Computed values

Formula, Space group, Theory, K0 [GPa]
NbTa4Zr, "P-3m1, #164", DFT (r2SCAN), 173